Calculated properties

We ran r2SCAN+rVV10 on NiAs-type LaI and found that its E<sub>coh</sub> per atom is 4.13 eV atom⁻¹ and its density is 6.73 g/cm3.

When Pt<sub>6</sub>La<sub>2</sub>GeB (No. 107) is calculated with r²SCAN, the shortest Pt–B bond length is 2.13 Å, the shortest Pt–Ge bond length is 2.35 Å and the shortest La–Pt bond length is 2.97 Å.

We ran HSE06 on CsInP2O7 (P21/c) and found that its ion-clamped dielectric constant is 2.56, its refractive index is 1.60, its birefringence is 0.005, its sub-gap reflectivity R is 0.053 and its electronic polarizability is 13.8 Å³ per formula unit.

We ran r²SCAN on orthoferrite FeYbO<sub>3</sub> and found that its formation energy is -2.58 eV atom⁻¹.